Computed values

Formula	Space group	Case	Method	Remark	Result	experimental value
InAlP2	P-4m2, no. 115	O(P), defect formation energy minimized over growth conditions	r2SCAN with HSE06 band edges	further charges may be stable	formation energy with Fermi level at valence band top (charge +1) 1.69 eV; formation energy with Fermi level at valence band top (charge 0) 2.84 eV; formation energy with Fermi level at valence band top (charge -1) 3.80 eV	-
MgAuSb	P63mc	-	r2SCAN	-	bulk modulus 63 GPa	-
BaMg3Zn	P21/m, no. 11	-	r2SCAN	-	volume 28.2 Å³/atom	-
Li2CrTc3O8	R3m	-	r2SCAN+U	-	elastic constant (C11) 305 GPa; elastic constant (C12) 118 GPa; elastic constant (C13) 91.6 GPa; elastic constant (C33) 279 GPa; elastic constant (C44) 63.3 GPa; elastic constant (C14) 14.8 GPa	-
IBr3	P-1	at 3 GPa	LDA	-	lowest optical phonon at the zone centre (negative if imaginary) 43.68 cm⁻¹	-
Fm-3m potassium chloride (100)/I4/mmm calcium peroxide (001) interface	-	-	r2SCAN+rVV10 with HSE06 band edges	-	valence offset (film less substrate) -0.89 eV	-
1T'-MoTe2	-	Ti at infinite dilution	r2SCAN+rVV10	it replaces Mo; with a chemical potential of -0.87 eV for the replaced atom	heat of solution from its element -1.81 eV	-
AlGa3N4	Pmm2, no. 25	-	MS-B86bl	doubtful: the cell isn't fully relaxed	calculated band gap 2.24 eV	Al0.25Ga0.75N (alloy, amorphous): optical gap = 4.1 eV (film, from transmission cutoff near 300 nm, UV-visible transmission)
Nb2O3	C2/c	at 600 K	r2SCAN	metallic, and in good metals electrons carry most of the heat; by r2SCAN, their part is 11 W/(m K) at 300 K; the lattice part leaves out scattering by electrons, so may be too high	lattice thermal conductivity (a) 10 W/(m K); lattice thermal conductivity (b) 11 W/(m K); lattice thermal conductivity (c) 9.9 W/(m K)	-
Zr3PdZn3	Imm2, no. 44	-	r2SCAN	-	nearest neighbours (Zn–Zn) 2.51 Å; nearest neighbours (Pd–Zn) 2.53 Å; nearest neighbours (Zr–Zn) 2.85 Å; nearest neighbours (Zr–Pd) 2.92 Å	-
LaRu2GeP (101)	I4mm, no. 107	outermost layer La, subsurface Ru and, on the other side, outermost layer Ru, subsurface P	r2SCAN	-	mean surface energy 1.86 J/m²; mean tensile surface stress averaged over directions 0.8 N/m	-
CoIr2Pd	R3m	-	r2SCAN	-	energy of formation 0.08 eV/atom	-
La2Sc2CSb2	I4/mmm	-	r2SCAN	-	quadrupole coupling size (Sc) 54.7 MHz; highest NQR line (Sc) 11.7 MHz; field gradient Vzz (C) 0.68 ×10²¹ V/m²; field gradient's asymmetry (C) 0.00; field gradient Vzz (Sb) 2.90 ×10²¹ V/m²; field gradient's asymmetry (Sb) 0.00	-
Ta5W4Pd	P4/mmm, no. 123	-	r2SCAN+SOC	-	density of states within about 0.2 eV of the Fermi level 0.708 states/eV per atom	-
K2Sr2USe6	C2/m, no. 12	-	r2SCAN+rVV10	-	quadrupole coupling size (Sr) 18.1 MHz; highest NQR line (Sr) 3.02 MHz; field gradient Vzz (U) -1.46 ×10²¹ V/m²; field gradient's asymmetry (U) 0.44	-
2H-TaSe2	-	-2.4% uniaxial deformation along [1-100]	r2SCAN	-	density of states within about 0.2 eV of the Fermi level 0.762 states/eV per atom	-
CdP2	I4122	-	r2SCAN+rVV10	-	energy of formation -0.17 eV/atom	-
InCo4NiSe8	F-43m, no. 216	-	r2SCAN	without LO-TO splitting	top optical phonon 282 cm-1	-
Sc6P5Cl	C2/m	-	r2SCAN	-	mean interband ε2 from 800 to 2500 nm 3.4	-
La2Pt3Ga4Sn	P-4m2	-	r2SCAN	-	electrons per atom (filled shells, La 5d) 2.1; band centre from the Fermi level (filled shells, La 5d) -2.54 eV; electrons per atom (filled shells, La 4f) 0.2; band centre from the Fermi level (filled shells, La 4f) -1.87 eV; electrons per atom (filled shells, Pt 5d) 9.0; band centre from the Fermi level (filled shells, Pt 5d) -3.43 eV	-
ZrTaSe2Te2	P3m1, no. 156	-	r2SCAN+rVV10	-	volume 26.3 Å³/atom	-
CaZrO3	P4mm, no. 99	-	r2SCAN	-	mean electron mass 0.71 m_e	-
Heusler Ni2HfAl (110)	-	outermost layer Ni2HfAl, subsurface Ni2HfAl	r2SCAN	-	work function 4.10 eV	-
TiMnPd4	C2/m, no. 12	-	r2SCAN	-	plasma frequency 3.32 eV; rms Fermi velocity 3.70 ×10⁵ m/s; resistivity times mean free path 18.0 ×10⁻¹⁶ Ω m²; lowest plasma frequency 2.28 eV; highest plasma frequency 4.08 eV; resistivity times mean free path along best axis 13.7 ×10⁻¹⁶ Ω m²	-